DFT results

Pd8Bi2As [P4/mmm] by r²SCAN -> cell volume 188.2 Å³, number of atoms in the cell 11
Ag2 Au6 Ga1 Sb1 [C2, no. 5] by r²SCAN -> unit-cell volume (Z = 2) 363.6 Å³
ordered TaSi<sub>0.75</sub>Ge<sub>0.25</sub> [Pmmm, no. 47] by PBE -> unit cell volume 128.4 Å³, number of atoms in the cell 8, volume per atom 16.05 Å³
As2 C1 Ca1 [R-3m, no. 166] by SevenNet-l3i5 (machine-learned potential) (remark: doubtful: it relaxed to a cell whose proportions differ from the given one's by over 8%) -> cell volume (hexagonal axes, Z = 3) 363.4 Å³
Al3 Mo1 O12 W2 [C2/m, no. 12] by CHGNet 0.3.0 (machine-learned potential) -> unit-cell volume 383.1 Å³, number of atoms in the cell 36, volume per atom 10.64 Å³
F6 In1 Li1 Tl2 [Fm-3m, no. 225] by HSE06 -> unit cell volume 614.4 Å³, number of formula units Z 4, volume per atom 15.36 Å³
Al2 Ge3 Li2 O12 Si1 [P1, no. 1] by MACE-MPA-0 (machine-learned potential) -> unit cell volume 216.8 Å³, number of formula units Z 1
As1 Ca3 P2 S3 Y3 [Cm, no. 8] by HSE06 -> cell volume V 566.1 Å³, number of formula units Z 2, volume per atom 23.59 Å³
beta-Y<sub>2</sub>Si<sub>2</sub>O<sub>7</sub> by r²SCAN -> conventional cell volume (22 atoms) 287.0 Å³
Ag8Zn15Ga8SnS32 [I-4] by r²SCANh -> volume of the conventional unit cell 2671 Å³, number of formula units Z 2, volume per atom 20.87 Å³
Au1 In3 Sb4 [I-42m, no. 121] by MACE-MPA-0 (machine-learned potential) -> conventional cell volume 552.3 Å³, number of formula units Z 2
Ag2 Be1 Sn1 Te4 [I-4, no. 82] by HSE06 -> cell volume (Z = 2) 484.6 Å³
C1 Si3 Sn6 [R3m, no. 160] by r²SCAN -> cell volume (hexagonal axes) 794.1 Å³, number of atoms in the cell 30
C1 N2 Zn1 [R-3m, no. 166] by PET-MAD-S 1.6+D3(BJ) (machine-learned potential) -> unit cell volume (hexagonal axes) 125.1 Å³, number of atoms in the cell 12
Br1 Rh1 S1 [P3m1, no. 156] by LDA -> unit cell volume (3 atoms) 58.18 Å³
paraelectric LiTaO<sub>3</sub> by PBEsol -> unit cell volume (hexagonal axes, 30 atoms) 318.1 Å³, volume per atom 10.60 Å³